Q: What does PBEsol, quasi-harmonic to first order, at constant pressure, with the electrons' part, if any give for K₂O₃Sn₂ (space group I2₁3, no. 199)?
A: The isobaric heat capacity Cp at room temperature (PBEsol) is 163.1 J/(mol K).

Q: What does PET-OMat, harmonic, at constant volume, on a structure that the potential relaxed and DFT didn't give for Si₃Ta₃Ti₂ (space group P6₃/mcm, no. 193)?
A: The constant-volume heat capacity CV at 298 K (MLIP, harmonic approximation) is 175.2 J/(mol K).